DFT results

Ti4CO2N in P4/mmm by GGA-PBEsol => density of states within about 0.4 eV of the Fermi level 0.489 states/eV per atom
CaHfS3 in Pnma by r2SCAN+rVV10 => volume 21.6 Å³ per atom
AlAs, nitrogen diffusing interstitially, q=0, unpaired electrons: 1 by HSE06 => migration barrier (in all three dimensions) 1.81 eV
CaSiO3 in C2/c by r²SCAN => nearest neighbours (Si–O) 1.59 Å, nearest neighbours (Ca–O) 2.24 Å
Ce7FeBr12 in R-3 by r2SCAN+rVV10 => electron mass (in the ab plane) 14 m_e, electron mass (along c) 3.3 m_e
BaLaMg2Rh in P4/mmm by r²SCAN => nearest neighbours (La–Rh) 2.63 Å, nearest neighbours (Mg–Rh) 2.69 Å, nearest neighbours (Ba–Mg) 3.76 Å
ordered Cd0.5Zn0.5O in Pna21, oxygen-site chlorine, 4a site at (0.1, 0.14, 0.41) by r2SCAN with HSE06 band edges (remark: further charges may be stable) => transition level above valence band (+1/0) 1.58 eV, transition level below conduction band (+1/0) 0.02 eV
KNdPdO3 in C2/m by r²SCAN (remark: 4f levels left out) => energy above hull 0.0 meV/atom, density 5.99 g/cm³
Ba5Tm8Zn4O21 in I4/m by r²SCAN => strongest infrared line 284 cm-1, strongest infrared line's intensity 5700 km/mol, total infrared intensity 27028 km/mol, highest polar longitudinal frequency 613 cm-1
Sc3Ru2Zn in P4/mmm by r²SCAN => plasma energy 5.8 eV, root mean square Fermi speed 0.59 ×10⁶ m/s, states of both spins at Fermi level 0.62 per eV per atom, electron phonon coupling lambda 0.35, transport electron phonon coupling 0.35, phonon energy below which half of the transport coupling lies 15 meV
tungstenite (WS2) in P63/mmc, zinc in an interstitial position by r2SCAN+rVV10 with HSE06 band edges (remark: further charges may be stable) => zero phonon line (hole capture at charge 0) 0.86 eV, relaxation energy (hole capture at charge 0) 0.03 eV, emission peak if radiative (hole capture at charge 0) 0.83 eV, emission width at 300 K (hole capture at charge 0) 0.09 eV
BaInP, (100) film, about 8 Å thick (on the ordered crystal's own axes), with Ca for the outermost Ba by HSEsol => calculated band gap 0.00 eV
Ba2CaSbBr2Cl in P4/mmm by HISS => volume 40.3 Å³ per atom
Fe2MnSnN in P4/mmm, iron-site copper, sublattice concentration 1/12 by PET-OMat-S (machine-learned potential) => substitution energy 0.74 eV
VP5O15 in Pc by r2SCAN+rVV10 => other spins edge below the valence band top 0.10 eV, other spins edge above the conduction band bottom 0.46 eV
Nb3IrPdIn3 in P-6 by GGA-PBEsol => formation energy -0.21 eV per atom